Q: What does r2SCAN with HSE06 band edges give for a Zn vacancy defect (Vac$_\text{Zn}$) in ZnMgO$_2$ in #156 (remark: further charges may be stable)?
A: The transition level above valence band (-1/-2) is 2.22 eV and the transition level below conduction band (-1/-2) is 1.31 eV.

Task: estimate the DFT-r2SCAN result for Ni$_6$FeCr in #123.
Answer: energy of formation -0.05 eV/atom

Task: estimate the a dielectric-dependent hybrid with spin–orbit coupling result for a BaTiO$_3$/SrHfO$_3$ heterostructure, strained to LaScO$_3$ (001) (remark: this method failed a lab check: barrier for electrons).
Answer: electron barrier from the first layer into the second 2.42 eV

Task: estimate the PET-OMat-S (machine-learned potential) result for HZnOF in Pnma (+1.5% shear strain between [100] and [010]).
Answer: lowest optical phonon at the zone centre (negative if imaginary) 60.21 cm⁻¹

Q: What does DFT-r2SCAN give for Al$_2$ZnO$_4$ spinel in #227 (temperature: 300)?
A: The lattice thermal conductivity along c at 300 K by the Boltzmann equation in r2SCAN is 29.19 W/(m K).
In experiments on it, the thermal conductivity is 27.3 W/(m K) (ceramic, 97.0% dense, xenon flash).

Q: What does r2SCAN+U give for CeSrKCl$_6$ in #163?
A: The site moments (Ce) is 0.99 μB.

Task: estimate the DFT-HSE06 result for Ge$_2$P$_2$Se$_6$ in #7.
Answer: calculated layer band gap 2.53 eV

Task: estimate the r2SCAN+rVV10 result for the 121Sb Mössbauer spectrum of Y$_8$SbP$_3$Te$_4$ in #166.
Answer: isomer shift against InSb (Sb) 1.65 mm/s, quadrupole coupling (Sb) -0.42 mm/s, field gradient Vzz (Sb) 0.95 ×10²¹ V/m² and field gradient's asymmetry (Sb) 0.00

Q: What does DFT-r2SCAN give for Pt$_4$Pd$_3$Ni in #12?
A: The net moment is 0.36 μB/atom.

Q: What does DFT-r2SCAN give for RuIr2Ga4 in I4/mmm (remark: metallic, and in good metals electrons carry most of the heat)?
A: The bulk over shear modulus is 2.31, the longitudinal sound speed is 5.09 km/s, the transverse sound speed is 2.67 km/s, the mean sound speed is 2.98 km/s, the Debye temperature is 359 K and the minimum lattice thermal conductivity is 0.95 W/(m K).

Task: estimate the DFT-r2SCAN result for In$_9$Pd$_2$Mg$_3$ in #71.
Answer: mean Bader charge (Mg) 1.46 e, mean Bader charge (Pd) -1.00 e and mean Bader charge (In) -0.26 e

Task: estimate the r2SCAN+rVV10 result for SnLa$_3$Te$_2$ in #71.
Answer: states at Fermi level with spin-orbit coupling 0.37 per eV per atom

Task: estimate the DFT-r2SCAN result for MnNaP in #129.
Answer: field gradient Vzz (Na) -0.41 ×10²¹ V/m², field gradient's asymmetry (Na) 0.00, quadrupole coupling size (Na) 1.04 MHz, highest NQR line (Na) 0.518 MHz, field gradient Vzz (Mn) 2.56 ×10²¹ V/m² and field gradient's asymmetry (Mn) 0.00

Task: estimate the DFT-r2SCAN result for Nd$_3$Si$_2$S$_8$I in #15 (300 K).
Answer: cubic forces at classical thermal displacements percent of harmonic 16, four phonon percent of heat carrying phonons scattering 10 and tunnelling percent of conductivity 20

Q: What does r2SCAN+rVV10 give for CrB (010) grown on α-W (100)?
A: The work of separation is 6.23 J/m², the shortest distance across is 2.14 Å and the contact potential is 0.55 eV.

Task: estimate the r2SCAN+U+rVV10 result for V$_2$Tl$_3$Cl$_9$ in #8.
Answer: magnetisation 0.066 T

Task: estimate the r2SCAN and r2SCAN+rVV10 result for TaAgRb$_2$S$_4$ in #70.
Answer: highest polar longitudinal frequency 423 cm-1

Task: estimate the DFT-HSE06 result for NiAs-type CrTe.
Answer: lowest optical phonon at the zone centre (negative if imaginary) 50.21 cm⁻¹

Task: estimate the DFT-HSE06 result for PuAgTlCl$_6$ in #163.
Answer: calculated least direct gap 1.53 eV

Task: estimate the vdW-DF2 result for CoCO$_3$ in #167.
Answer: spin moment of Co 2.51 μB

Q: What does r2SCAN shifted to the HSE06 gap give for SrGa2O4 in P21/c?
A: The refractive index at long wavelengths is 1.75, the electronic permittivity is 3.06, the refractive index at 589 nm is 1.78, the birefringence at long wavelengths is 0.021, the birefringence at 589 nm is 0.022 and the Abbe number is 42.

Task: estimate the DFT-r2SCAN result for a (113) slab of Sn$_5$InNiY$_2$ in #38 (spin-unpolarized).
Answer: surface energy 0.82 J/m2

Task: estimate the r2SCAN+rVV10 with HSE06 band edges result for S vacancy in Ga4Se3S in P63mc.
Answer: emission width at 300 K (hole capture at charge -1) 0.37 eV

Task: estimate the DFT-r2SCAN result for Al$_5$FeTi in #123.
Answer: calculated band gap 0.00 eV

Task: estimate the DFT-r2SCAN result for Al$_4$Ni$_5$Mn in #123.
Answer: calculated band gap 0.00 eV

Q: What does r2SCAN+rVV10 give for Fm-3m TiC(100) on P63mc CuI(10-10) (remark: this method failed a lab check: work of separation)?
A: The work of separation is 0.67 J/m².

Task: estimate the DFT (LDA) result for Lu$_3$MgN in #221.
Answer: lowest optical phonon at the zone centre (negative if imaginary) 91.44 cm⁻¹

Task: estimate the r2SCAN+rVV10 result for Bi$_2$Ge$_2$Te$_5$ in #160.
Answer: elastic constant (C11) 71.4 GPa, elastic constant (C12) 22.4 GPa, elastic constant (C13) 16.6 GPa, elastic constant (C33) 40.5 GPa, elastic constant (C44) 13.2 GPa and elastic constant (C14) 3.7 GPa

Task: estimate the r2SCAN+rVV10 result for Sc4MgIn3 in I4/mmm.
Answer: largest atomic moment 0.33 μB, magnetisation 0.00 T and size of the spin polarisation at Fermi level 0.00 %

Task: estimate the r2SCAN+rVV10 with HSE06 band edges result for P63/mmc InSe(0001) on Pnnm InS(100).
Answer: valence offset (film less substrate) 1.67 eV and conduction offset (film less substrate) 0.901 eV

Task: estimate the DFT-r2SCAN result for CrPt2Cd in P4/mmm.
Answer: calculated band gap 0.00 eV

Q: What does DFT-r2SCAN give for WPtCuO$_6$ in #7 (600 K)?
A: The median free path (heat carriers) is 19 nm, the median speed (heat carriers) is 2.8 km/s and the median lifetime (heat carriers) is 5.7 ps.